DFT results

DFT-r2SCAN predicts that Rh₂Na₂GeSe₆ in C2/m has a ΔE_hull of 7 meV/atom, a cohesive energy of 3.66 eV/atom and a volumetric mass density of 5.37 g cm⁻³. DFT-r2SCAN predicts that MgCa₂Se₃ in Immm has a ΔE_hull of 35 meV/atom, a cohesive energy of 4.25 eV/atom and a volumetric mass density of 3.89 g cm⁻³.